With DFT-r2SCAN, we obtain for LiNbO3-type lead nickelate a conventional cell volume (hexagonal axes) of 350.7 Å³, a number of atoms in the cell of 30 and a volume per atom of 11.69 Å³.